DFT results

RhV (112) [P4/mmm]
functional: r²SCAN
remark: perhaps lowered by a distortion
surface energy per unit area: 2.49 J/m2

Cr5B4 [Immm], (121) surface
functional: r²SCAN
surface energy per unit area: 2.67 J/m2